Calculated properties

| Crystal | Space group | Method | Remark | Result |
|---|---|---|---|---|
| PdCuGa2 | Fm-3m | PBEsol+DMFT | - | Sommerfeld coefficient γ 1.932 mJ/(mol K²) |
| orthorhombic Zr6CoRh2 | Amm2 | r²SCAN | - | energy above the convex hull 63 meV/atom; energy of cohesion 5.93 eV atom⁻¹; D(EF) 0.84 per eV per atom; γ_bare 17.82 mJ/(mol K²); calculated density 7.72 g/cc |
| tetragonal Zr4Ni | I4/mmm | r²SCAN | - | energy above the convex hull 64 meV/atom; energy of cohesion 5.60 eV atom⁻¹; D(EF) 1.05 per eV per atom; γ_bare 12.40 mJ/(mol K²); calculated density 6.91 g/cc |
| monoclinic Ni2GaSe3 | Cc | r²SCAN | - | energy above the convex hull 86 meV/atom; energy of cohesion 3.69 eV atom⁻¹; D(EF) 0.11 per eV per atom; γ_bare 1.56 mJ/(mol K²); calculated density 5.63 g/cc |
| rhombohedral Sm2Rh3Ge | R-3m | r²SCAN | - | energy above the convex hull 0.0 meV/atom; D(EF) 0.52 per eV per atom; γ_bare 7.32 mJ/(mol K²); calculated density 10.44 g/cc |
| CaPtGeO6 | P-31c | r²SCAN | - | phonon contribution to the entropy (T = 50 K) 9.9 J/(mol K); phonon contribution to the entropy (T = 100 K) 37.8 J/(mol K); phonon contribution to the entropy (T = 200 K) 104.4 J/(mol K); phonon contribution to the entropy (T = 298 K) 163.8 J/(mol K); phonon contribution to the entropy (T = 600 K) 297.0 J/(mol K); phonon contribution to the entropy (T = 1000 K) 405.9 J/(mol K) |
| orthorhombic Rh2InSn3 | Fmm2 | PBEsol+DMFT | - | Sommerfeld coefficient γ 6.546 mJ/(mol K²) |
| monoclinic Sr2PtInO6 | P21/c | r²SCAN | - | CV,m at 50 K 41 J/(mol K); CV,m at 100 K 102 J/(mol K); CV,m at 200 K 173 J/(mol K); CV,m at 298 K 206 J/(mol K); CV,m at 600 K 236 J/(mol K); CV,m at 1000 K 245 J/(mol K) |
| V2CrFe | Fm-3m | PBEsol+DMFT | - | Sommerfeld coefficient γ 4.548 mJ/(mol K²) |
| monoclinic Y4IrTeSe2 | P2/m | r2SCAN+rVV10 | - | energy above the convex hull 75 meV/atom; energy of cohesion 5.72 eV atom⁻¹; D(EF) 0.47 per eV per atom; γ_bare 8.80 mJ/(mol K²); calculated density 6.76 g/cc; E_form (SOC) -1.604 eV atom⁻¹ |
| CoSn6Sb | C2/m | r²SCAN | - | energy above the convex hull 158 meV/atom; energy of cohesion 3.22 eV atom⁻¹; D(EF) 0.36 per eV per atom; γ_bare 6.72 mJ/(mol K²); calculated density 6.64 g/cc; E_form (SOC) 0.135 eV atom⁻¹ |
| Gd3SbO3 | C2/m | r²SCAN | - | phonon contribution to the entropy (T = 50 K) 24.5 J/(mol K); phonon contribution to the entropy (T = 100 K) 73.5 J/(mol K); phonon contribution to the entropy (T = 200 K) 153.3 J/(mol K); phonon contribution to the entropy (T = 298 K) 212.1 J/(mol K); phonon contribution to the entropy (T = 600 K) 325.5 J/(mol K); phonon contribution to the entropy (T = 1000 K) 413.0 J/(mol K) |
| trigonal IrNi2Sb6 | P-31m | PBEsol+DMFT | - | Sommerfeld coefficient γ 6.687 mJ/(mol K²) |
| orthorhombic Mn5Si | Amm2 | r²SCAN | - | energy above the convex hull 44 meV/atom; energy of cohesion 3.61 eV atom⁻¹; D(EF) 0.51 per eV per atom; γ_bare 7.26 mJ/(mol K²); calculated density 6.35 g/cc |
| cubic MgCoNiAl | F-43m | r²SCAN | - | energy above the convex hull 83 meV/atom; energy of cohesion 3.95 eV atom⁻¹; D(EF) 0.28 per eV per atom; γ_bare 2.68 mJ/(mol K²); calculated density 5.59 g/cc |
| TaPt6Zn | P4/mmm | r²SCAN | - | energy above the convex hull 0.0 meV/atom; energy of cohesion 6.08 eV atom⁻¹; D(EF) 0.49 per eV per atom; γ_bare 9.28 mJ/(mol K²); calculated density 19.36 g/cc; E_form (SOC) -0.618 eV atom⁻¹ |
| hexagonal WP | P-6m2 | r²SCAN | - | average linear thermal expansion coefficient at 300 K 5.175 ppm/K; overall Grueneisen parameter (T = 300 K) 1.569; constant-pressure heat capacity (Cp) at 300 K 43.50 J/(mol K); standard entropy at 298.15 K 47.92 J/(mol K) |
| Th3P4-type La3Se4 | - | r2SCAN+rVV10 | - | phonon contribution to the entropy (T = 50 K) 42.7 J/(mol K); phonon contribution to the entropy (T = 100 K) 120.4 J/(mol K); phonon contribution to the entropy (T = 200 K) 226.8 J/(mol K); phonon contribution to the entropy (T = 298 K) 293.3 J/(mol K); phonon contribution to the entropy (T = 600 K) 413.7 J/(mol K); phonon contribution to the entropy (T = 1000 K) 502.6 J/(mol K) |
| orthorhombic Sr2BiGeS5 | Cmc21 | r2SCAN+rVV10 | - | energy above the convex hull 36 meV/atom; energy of cohesion 4.21 eV atom⁻¹; D(EF) 0.04 per eV per atom; γ_bare 0.81 mJ/(mol K²); calculated density 4.63 g/cc; E_form (SOC) -1.305 eV atom⁻¹ |
| orthorhombic SrAu | Cmcm | r²SCAN | - | energy above the convex hull 0.0 meV/atom; energy of cohesion 3.43 eV atom⁻¹; D(EF) 0.62 per eV per atom; γ_bare 2.94 mJ/(mol K²); calculated density 8.02 g/cc; E_form (SOC) -0.815 eV atom⁻¹ |
| amorphous La0.31Te0.69O1.845 | - | r2SCAN+rVV10 | a learned potential made the glass | phonon entropy at 300 K 3.07 k_B per atom; zero point energy EZP 58.3 meV/atom |
| amorphous Ga13Ge23Sb23Se41 | - | r2SCAN+rVV10 | a learned potential made the glass | phonon entropy at 300 K 4.90 k_B per atom; zero point energy EZP 25.6 meV/atom |
| rhombohedral PdPt2In4 | R-3m | r²SCAN | - | energy above the convex hull 78 meV/atom; energy of cohesion 4.11 eV atom⁻¹; D(EF) 0.45 per eV per atom; γ_bare 7.49 mJ/(mol K²); calculated density 10.72 g/cc; E_form (SOC) -0.510 eV atom⁻¹ |
| tetragonal LaAu2In2 | I4/mmm | r²SCAN | - | energy above the convex hull 0.0 meV/atom; energy of cohesion 3.82 eV atom⁻¹; D(EF) 0.49 per eV per atom; γ_bare 5.75 mJ/(mol K²); calculated density 10.54 g/cc; E_form (SOC) -0.721 eV atom⁻¹ |